With DFT (r2SCAN), we obtain for YPdSi3 in P2/m a theoretical density of 5.21 g cm⁻³.